compound, symmetry, functional, remark, result
Ta₃NbRu₄, I4/mmm, DFT-r2SCAN, -, unit cell volume 253.8 Å³; number of formula units Z 2; volume per atom 15.86 Å³
D022 vanadium trialuminide, I4/mmm, DFT-PBE, -, unit cell volume 118.0 Å³; number of formula units Z 2
V₂Ru₃In, P4/mmm, PET-MAD-S 1.6 (machine-learned potential), -, unit cell volume 87.81 Å³; number of atoms in the cell 6; volume per atom 14.63 Å³
Zr₂Mn₃Ir, P6₃/mmc, DFT-r2SCAN, -, unit cell volume (Z = 2) 197.0 Å³
Li₂SrMnBr₆, R3, r2SCAN+U+rVV10, -, "unit cell volume (hexagonal axes, 30 atoms) 805.8 Å³; volume per atom 26.86 Å³"
HfSSe, C2/m, PBE+D3(BJ), -, unit cell volume 276.3 Å³; number of formula units Z 4; volume per atom 23.03 Å³
Ba₄Pt₂In₃, C2/m, DFT-r2SCAN, -, unit cell volume (18 atoms) 608.4 Å³; volume per atom 33.80 Å³
Li₃ScBi₂, P3̄m1, DFT-HSE06, -, unit cell volume 125.2 Å³; number of atoms in the cell 6
ZrMoN, P4/nmm, DFT-PBEsol, -, unit cell volume (Z = 2) 79.04 Å³
silicon(IV) oxide, Cc, DFT-PBEsol, -, unit cell volume (24 atoms) 371.7 Å³
AgAlGe, Ima2, DFT-r2SCAN, -, unit cell volume (12 atoms) 214.8 Å³
Ag₃AuHg₂O₈, P1̄, SevenNet-0 (machine-learned potential), -, unit cell volume 193.7 Å³; number of formula units Z 1
CdFeC₂O₆, R3̄, PET-OMat-S (machine-learned potential), -, "unit cell volume (hexagonal axes, 30 atoms) 332.8 Å³; volume per atom 11.09 Å³"
AgBS2, I-42d, DFT-r2SCAN, -, unit cell volume (16 atoms) 257.7 Å³
SrBeGe₂O₆, C2/c, DFT-r2SCAN, -, unit cell volume (Z = 4) 525.6 Å³
HfZr₃Se₈, P3̄m1, GFN1-xTB (tight binding), doubtful: it relaxed to a cell whose proportions differ from the given one's by over 8%, unit cell volume 296.7 Å³; number of atoms in the cell 12
hexagonal titanium diboride, -, PET-OMat-S (machine-learned potential), -, unit cell volume 25.72 Å³; number of atoms in the cell 3
Dy6Ni2Sn, Immm, r2SCAN+rVV10, -, unit cell volume (36 atoms) 890.6 Å³
BaYPd₂, Pmmn, DFT-r2SCAN, -, unit cell volume 215.8 Å³; number of atoms in the cell 8; volume per atom 26.98 Å³
LiBiTe₂, R3̄m, SevenNet-0 (machine-learned potential), -, "unit cell volume (hexagonal axes, Z = 3) 357.5 Å³"
VWC, Pmn2₁, MACE-MPA-0 (machine-learned potential), -, unit cell volume (6 atoms) 70.59 Å³
MnZnP₂O₇, C2, HISS, -, unit cell volume (Z = 2) 242.2 Å³
Nb2WMoS8, Cm, PBE+D3(BJ), -, unit cell volume 425.0 Å³; number of formula units Z 2
BaPbHgO₂Br₂, Cm, DFT-r2SCAN, -, unit cell volume (14 atoms) 353.8 Å³; volume per atom 25.27 Å³
Y₄PdGa₁₂, Im3̄m, DFT-r2SCAN, -, unit cell volume (34 atoms) 631.7 Å³; volume per atom 18.58 Å³
Cu₂Ge₃Se₅, R3̄m, PET-MAD-S 1.6 (machine-learned potential), -, "unit cell volume (hexagonal axes, Z = 3) 583.2 Å³"
Pt3S4Se2, P3m1, r2SCAN+rVV10, -, unit cell volume 175.3 Å³; number of atoms in the cell 9; volume per atom 19.48 Å³
Ta₂CSe₂, R3̄m, DFT (LDA), -, unit cell volume (hexagonal axes) 247.8 Å³; number of formula units Z 3
Ti₅Au, P4/mmm, HSEsol, -, unit cell volume (6 atoms) 100.1 Å³; volume per atom 16.68 Å³
Zr₂PdAu₃, P4mm, DFT-r2SCAN, -, unit cell volume (6 atoms) 109.9 Å³; volume per atom 18.32 Å³
Hf₂TaNbO₈, Cmm2, DFT-PBEsol, -, unit cell volume 290.9 Å³; number of atoms in the cell 24
Li₂Sr₂PBi, P6̄m2, DFT-r2SCAN, -, unit cell volume 155.0 Å³; number of formula units Z 1